Computed values

crystal, space group, theory, result
monoclinic C12H12Cl4N2O4, C2/c, r²SCAN+rVV10, "electrons per atom (filled shells, N 2p) 3.4; band centre from the valence band top (filled shells, N 2p) -4.63 eV; electrons per atom (filled shells, Cl 3p) 5.0; band centre from the valence band top (filled shells, Cl 3p) -3.03 eV"
Sr2Pd3Ga4Al, P-4m2, DFT-r2SCAN, plasma frequency 4.73 eV; rms Fermi velocity 5.68 ×10⁵ m/s; resistivity times mean free path 13.0 ×10⁻¹⁶ Ω m²; lowest plasma frequency 3.06 eV; highest plasma frequency 5.38 eV; resistivity times mean free path along best axis 10.2 ×10⁻¹⁶ Ω m²
monoclinic NiPd2O2(SeO4), C2/c, r²SCAN+U, electron density of states mass 4.3 m_e; effective density of conduction states at 300 K 2.2e+20 per cm³; distance to the next conduction band of its spin 0.28 eV; hole mass 1.8 m_e; hole density of states mass 3.9 m_e; effective density of valence states at 300 K 1.9e+20 per cm³
cubic Mo3Zn3C, Fd-3m, DFT-r2SCAN, elastic constant (C11) 396 GPa; elastic constant (C12) 138 GPa; elastic constant (C44) 136 GPa